Ca3Cu2Sn4 (space group C2/m), 119Sn Mössbauer spectrum; r2SCAN meta-GGA; average isomer shift relative to CaSnO3 or SnO2: 2.00 mm/s
HoNiSn2 (space group Pnma, #62), Mössbauer hyperfine parameters of 119Sn; r2SCAN meta-GGA; average isomer shift relative to CaSnO3 or SnO2: 1.93 mm/s
ErFe6Sn6 (space group Cmcm), 119Sn Mössbauer spectrum; r2SCAN meta-GGA; average isomer shift relative to CaSnO3 or SnO2: 1.76 mm/s
AuSn2Bi (space group R3m, #160), Mössbauer hyperfine parameters of 119Sn; r2SCAN+rVV10; average isomer shift relative to CaSnO3 or SnO2: 2.50 mm/s
LaCuSn3 (space group Cmmm, #65), Mössbauer hyperfine parameters of 119Sn; r2SCAN meta-GGA; average isomer shift relative to CaSnO3 or SnO2: 1.98 mm/s
Rh3IrSn4 (space group Pm, #6), Mössbauer hyperfine parameters of 119Sn; r2SCAN meta-GGA; average isomer shift relative to CaSnO3 or SnO2: 1.71 mm/s
Y4PtSn8 (space group Pmm2, #25), Mössbauer hyperfine parameters of 119Sn; r2SCAN meta-GGA; average isomer shift relative to CaSnO3 or SnO2: 2.06 mm/s